Computed values

CeNiIrH2 [P63/mmc]; r²SCAN; size of the swelling with its H: 10.7 %